[r2SCAN] TiP-type zirconium monophosphide: phonon energy at which the cumulative resistivity at 77 K reaches 50% of its total = 19 meV
[r2SCAN] Y3HfN4 (Cmmm): phonon energy at which the cumulative resistivity at 77 K reaches 50% of its total = 17 meV
[r2SCAN] Pd2Sn (Pnma): phonon energy at which the cumulative resistivity at 77 K reaches 50% of its total = 8.2 meV
[PBEsol + SOC] La₃Pt₂CuIn₃ (No. 189): phonon energy at which the cumulative resistivity at 77 K reaches 50% of its total = 10 meV
[r2SCAN] La₂Rh₅B₄ (No. 69): phonon energy at which the cumulative resistivity at 77 K reaches 50% of its total = 13 meV
[r2SCAN] La3Ni4Ga2 (C2/m): phonon energy at which the cumulative resistivity at 77 K reaches 50% of its total = 9.6 meV
[r2SCAN] NiCu₃ (No. 221): phonon energy at which the cumulative resistivity at 77 K reaches 50% of its total = 18 meV
[r2SCAN] CaNi₃Ga₂ (No. 191): phonon energy at which the cumulative resistivity at 77 K reaches 50% of its total = 12 meV
[r2SCAN] Y5MgAg4 (P4/mmm): phonon energy at which the cumulative resistivity at 77 K reaches 50% of its total = 7.3 meV
[r2SCAN] half-Heusler MgNiSb: phonon energy at which the cumulative resistivity at 77 K reaches 50% of its total = 17 meV
[PBEsol + SOC] ThPt (No. 63): phonon energy at which the cumulative resistivity at 77 K reaches 50% of its total = 8.4 meV
[PBEsol + SOC] Ta₂GaC MAX phase (No. 194): phonon energy at which the cumulative resistivity at 77 K reaches 50% of its total = 16 meV